Calculated properties

We ran DFT-r2SCAN on ScPd4Cd3 [I4/mmm] and found that its unit cell volume (Z = 2) is 271.5 Å³. We ran DFT-HSE06 on Ce3GaO [Pm-3m] (remark: doubtful) and found that its unit cell volume (Z = 1) is 119.9 Å³. When LiYCuAl [F-43m] is calculated with DFT-r2SCAN, the unit cell volume is 273.1 Å³ and the number of atoms in the cell is 16. When K6ZnS4 [P63mc] is calculated with r²SCAN+rVV10, the unit cell volume is 620.2 Å³ and the number of formula units Z is 2.